Simulation summary

| formula | symmetry | functional | result |
|---|---|---|---|
| Li2AcV2O6 | I4/mmm | DFT (r2SCAN) | volume of the unit cell (22 atoms) 265.5 Å³ |
| SiGe3 | R3m | HISS | volume of the unit cell (hexagonal axes, 24 atoms) 521.4 Å³; volume per atom 21.72 Å³ |
| Cd2N2Se3S3 | P1 | rVV10 | volume of the unit cell 205.3 Å³; number of formula units Z 1 |
| AlB5N3As3 | Amm2 | r²SCAN+rVV10 | volume of the unit cell 324.2 Å³; number of formula units Z 2; volume per atom 13.51 Å³ |
| Ca2Ga2O5 | Ima2 | DFT-PBEsol | volume of the unit cell 434.4 Å³; number of formula units Z 4 |
| Hf4C2SeS | P-6m2 | DFT (r2SCAN) | volume of the unit cell 122.8 Å³; number of formula units Z 1 |
| HfSSe | P3m1 | rev-vdW-DF2 | volume of the unit cell 70.14 Å³; number of formula units Z 1; volume per atom 23.38 Å³ |
| orthorhombic CsPbBr3 | Pnma | DFT-PBEsol | volume of the unit cell (Z = 4) 731.7 Å³; volume per atom 36.59 Å³ |
| La2GeBr2 | P-3m1 | rev-vdW-DF2 | volume of the unit cell (Z = 1) 165.4 Å³; volume per atom 33.08 Å³ |
| AlSnF7 | Imma | DFT (r2SCAN) | volume of the unit cell 509.8 Å³; number of atoms in the cell 36 |
| KClO3 | Pnma | DFT (r2SCAN) | volume of the unit cell (Z = 4) 340.8 Å³ |
| ZnTe | F-43m | DFT-PBEsol | volume of the unit cell (8 atoms) 223.2 Å³ |